* monoclinic carbon tetrachloride [P2$_{1}$/c, no. 14]: r2SCAN+rVV10 hole mass (at 3° from the normal to the ab plane) 3.3 m_e, hole mass (at 3° from a) 4.4 m_e, hole mass (along b) 6.7 m_e
* monoclinic Ac$_{5}$As$_{2}$O$_{10}$Cl [C2/m, no. 12]: r²SCAN hole mass (at 2° from c) 3.1 m_e, hole mass (along b) 9.6 m_e, hole mass (at 2° from the normal to the bc plane) 12 m_e
* rhombohedral Mg$_{3}$HgCl$_{8}$ [R$\bar{3}$m, no. 166]: r2SCAN+rVV10 hole mass (in the ab plane) 1.6 m_e, hole mass (along c) 2.7 m_e
* tetragonal LiAg$_{3}$Br$_{4}$ [I$\bar{4}$2m, no. 121]: r2SCAN+rVV10 hole mass (in the ab plane) 1.6 m_e, hole mass (along c) 1.6 m_e
* LiGaSnSe4 [I-4]: r2SCAN+rVV10 hole mass (in the ab plane) 1.3 m_e, hole mass (along c) 1.2 m_e
* monoclinic Cs$_{2}$HgGeS$_{4}$ [C2, no. 5]: r2SCAN+rVV10 hole mass (at 9° from a) 3.2 m_e, hole mass (along b) 3.8 m_e, hole mass (at 9° from the normal to the ab plane) 5.9 m_e
* beta-Ga2Se3 [Cc]: r²SCAN hole mass (at 9° from c) 0.30 m_e, hole mass (along b) 2.0 m_e, hole mass (at 9° from the normal to the bc plane) 4.7 m_e
* hexagonal Ba$_{3}$Te$_{2}$O$_{9}$ [P6$_{3}$/mmc, no. 194]: r²SCAN hole mass (in the ab plane) 3.0 m_e, hole mass (along c) 2.9 m_e